DFT results

- Ba2Nb2O7 (C2/m): LDA unit-cell volume 425.4 Å³, number of formula units Z 2
- TiWCN (R3m): SevenNet-0 (machine-learned potential) (remark: doubtful: it relaxed to a cell whose proportions differ from the given one's by over 8%) unit-cell volume (hexagonal axes) 121.8 Å³, number of formula units Z 3
- V3O7(OH) (P21/m): r2SCAN+rVV10 unit-cell volume (24 atoms) 262.8 Å³
- HfAuZnIn (F-43m): SCAN+rVV10 unit-cell volume (Z = 4) 287.2 Å³
- RuRhSb2 (Pmc21): r2SCAN unit-cell volume 148.3 Å³, number of formula units Z 2
- La2Th3Si3C (P63/mcm): r2SCAN+rVV10 unit-cell volume 449.8 Å³, number of atoms in the cell 18, volume per atom 24.99 Å³
- Na2BaPb2TeSe3 (R3m): r2SCAN+rVV10 unit-cell volume (hexagonal axes) 824.3 Å³, number of formula units Z 3
- MgScNO (P4/mmm): LDA unit-cell volume (4 atoms) 40.52 Å³
- SrBiO2I (Cmcm): r2SCAN+rVV10 unit-cell volume (Z = 4) 455.6 Å³
- BaMg4Au2 (P42/mnm): r2SCAN unit-cell volume (14 atoms) 334.7 Å³, volume per atom 23.91 Å³
- VWAl (Cmcm): r2SCAN+SOC unit-cell volume 174.0 Å³, number of formula units Z 4
- Cd4Zn2SeS5 (P3m1): LDA unit-cell volume 274.1 Å³, number of formula units Z 1, volume per atom 22.84 Å³